Computed values

r2SCAN predicts that TlBO₃ [R-3c, rhombohedral] has a volume of 12 Å³ per atom.